DFT results

ordered Hf$_{0.5}$Ti$_{1.5}$GaN (P3m1) by DFT (r2SCAN) -> unit cell volume 108.4 Å³, number of atoms in the cell 8
MgLa$_{3}$Y$_{2}$ (P4/mmm) by MACE-MPA-0 (machine-learned potential) -> unit cell volume 203.4 Å³, number of atoms in the cell 6, volume per atom 33.90 Å³